[DFT-r2SCAN] Ag₃AlBi₃S₈ [#166]: d_NN(Al–S) = 2.48 Å, d_NN(Ag–S) = 2.72 Å, d_NN(Bi–S) = 2.79 Å
[DFT-r2SCAN] NASICON-type AgHf₂O₁₂P₃: EFG V_zz (P) = 0.40 ×10²¹ V/m², phosphorus electric field gradient (EFG) asymmetry parameter = 0.33
[r2SCAN+U] Sr2Y4Cu2Fe2O13 [C2/c]: energy above the hull (EAH) = 3 meV atom⁻¹, D_calc = 5.52 g/cc
[DFT-r2SCAN] ordered Hf₀.₅Zr₁.₅Ge [#42]: C11 = 246 GPa, C12 = 75.2 GPa, C13 = 73.5 GPa, C22 = 232 GPa, C23 = 78.0 GPa, C33 = 243 GPa
[DFT-r2SCAN] Ag₂Sr [#74]: electron–phonon mass-enhancement parameter λ = 0.19, percentage of the electron-phonon coupling constant λ from the three lowest branches = 31 %, superconducting transition temperature = 0.00 K, superconducting Tc from anisotropic theory = 0.00 K, renormalized Sommerfeld coefficient γ_0(1 + λ_ep) = 2.9 mJ/(K² mol of formula units), total DOS at the Fermi level (both spins) = 0.34 per eV per atom
[DFT-HSE06] amorphous La₂₀Al₂₀O₆₀, Zn(Al) defect, mean value for the sites sampled (remark: this method missed its lab check; a learned potential made the glass; only 1 of 6 sites gave a value): ε_vert(-1→0) − E_VBM = 0.00 eV, vertical trap depth below the conduction band edge for q = -1 → 0 = 5.29 eV
[DFT-r2SCAN] AlAu₃CaIn [#15]: Ca-3d N(E_F) per eV per Ca atom = 0.29, Au-5d N(E_F) per eV per Au atom = 0.057, In-5s N(E_F) per eV per In atom = 0.097, In-5p N(E_F) per eV per In atom = 0.55, Al-3p N(E_F) per eV per Al atom = 0.32
[DFT-r2SCAN] calcium pyroselenite [#61]: energy above the hull (EAH) = 0.0 meV atom⁻¹, cohesive energy (E_coh) = 4.24 eV per atom, D_calc = 3.82 g/cc
[DFT-r2SCAN] LaRuGa4 [Pmma]: wavelength of the reflectance dip = 670 nm, R at the reflectance dip = 52 %
[r2SCAN+U shifted to the HSE06 gap] beta-manganese(II) tetraborate: photon energy at which the direct absorption coefficient reaches 1 μm⁻¹ = 6.68 eV, theoretical absorption threshold measured from the band-gap energy = 0.11 eV, photon energy at which the direct absorption coefficient reaches 10 μm⁻¹ = 8.13 eV, direct contribution to the absorption coefficient at 589 nm = 0.00 per μm, theoretical maximum power conversion efficiency of a 0.5 μm thick solar cell from direct absorption = 0.0 %
[DFT-r2SCAN] Au₂BaGeS₄ [#20], (010) face, terminated by Ba over 2 S, from the bulk band edges: surface electron affinity = 2.10 eV
[DFT-r2SCAN] In2Ti2O7 [Fd-3m], (331) surface: surface energy per unit area = 0.96 J/m2
[r2SCAN+U+rVV10] Br₄PbV [#12]: energy above the hull (EAH) = 52 meV atom⁻¹, D_calc = 5.32 g/cc, spin-orbit-corrected formation energy per atom = -1.032 eV per atom
[PBEsol, with HSE06's band energies] zinc-blende aluminium nitride: acoustic-phonon share of the inverse hole mobility 1/μ_h (nearest 5%) = 80 %, momentum relaxation time τ_m for holes = 20 fs, μ_h (best axis, full matrix elements) = 26 cm2/V·s, thermopower magnitude at a hole density of 10¹⁸ cm⁻³ from the same model = 700 μV K⁻¹, HSE06 valence-band density-of-states mass = 7.01 m₀, weighted hole mobility μ(m*_DOS/m_e)^(3/2) = 480 cm2/V·s
[DFT-r2SCAN] Ga₄GeS₇ [#7] (remark: signs depend on the cell's orientation): piezoelectric modulus d11 = 0.3 pC/N, piezoelectric modulus d12 = 0.4 pC/N, piezoelectric modulus d13 = 0.6 pC/N, piezoelectric modulus d15 = 6.6 pC/N, piezoelectric modulus d24 = -1.0 pC/N, piezoelectric modulus d26 = 0.5 pC/N
[r2SCAN with HSE06 band edges] B-type dysprosium sesquioxide, V(Dy) defect, 4i, frac. coords. 0.19 0 0.14, growth conditions minimizing the defect's E_form: energy of formation for net charge +3 with the electron chemical potential at the VBM = 3.26 eV, energy of formation for net charge +2 with the electron chemical potential at the VBM = 3.92 eV, energy of formation for net charge -1 with the electron chemical potential at the VBM = 6.90 eV, energy of formation for net charge -2 with the electron chemical potential at the VBM = 7.87 eV, energy of formation for net charge -3 with the electron chemical potential at the VBM = 9.57 eV